Formula & Space group & Theory & Remark & Result \\
\hline
Ca3 Sb4 Sr2 & P2$_{1}$/c, No. 14 & HSE06+SOC & - & intrinsic σ/τ along the most conductive axis at 300 K 0.00052 ×10¹⁸ per Ω m s; intrinsic σ/τ along the most conductive axis at 600 K 0.19 ×10¹⁸ per Ω m s; intrinsic σ/τ along the most conductive axis at 900 K 1.6 ×10¹⁸ per Ω m s; undoped conductivity-to-relaxation-time ratio in the second most conductive principal direction at 300 K 0.00038 ×10¹⁸ per Ω m s; undoped conductivity-to-relaxation-time ratio in the second most conductive principal direction at 600 K 0.14 ×10¹⁸ per Ω m s; undoped conductivity-to-relaxation-time ratio in the second most conductive principal direction at 900 K 1.2 ×10¹⁸ per Ω m s \\
ordered ZnTe$_{0.5}$Se$_{0.5}$ & P3m1, No. 156 & r2SCAN+SOC & The undoped crystal's own electrons and holes change the coefficient by 10 μV/K or more up to 10¹⁸ per cm³ at 900 K, and the second set's often at heavier doping and lower temperature too. Those values hang on the gap, and on giving electrons and holes the same relaxation time. r2SCAN usually makes a gap too narrow. HSE06 gives these bands a gap of 1.21 eV & electrical conductivity per relaxation time σ/τ of the undoped material at 600 K 0.0014 ×10¹⁸ per Ω m s; electrical conductivity per relaxation time σ/τ of the undoped material at 900 K 0.031 ×10¹⁸ per Ω m s \\
La5B4N9 & Pbcm & r2SCAN+SOC & - & intrinsic a-axis conductivity per unit relaxation time (σ$_{a}$/τ) at T = 900 K 0.00024 ×10¹⁸ per Ω m s; b-axis electrical conductivity per relaxation time σ/τ of the undoped material at 900 K 0.00040 ×10¹⁸ per Ω m s; undoped electrical conductivity over relaxation time along the c axis at 900 K 0.00069 ×10¹⁸ per Ω m s \\
B1 La3 N2 O3 & Pnma, No. 62 & r2SCAN+SOC & - & intrinsic a-axis conductivity per unit relaxation time (σ$_{a}$/τ) at T = 900 K 0.00051 ×10¹⁸ per Ω m s; b-axis electrical conductivity per relaxation time σ/τ of the undoped material at 900 K 0.00077 ×10¹⁸ per Ω m s; undoped electrical conductivity over relaxation time along the c axis at 900 K 0.00050 ×10¹⁸ per Ω m s \\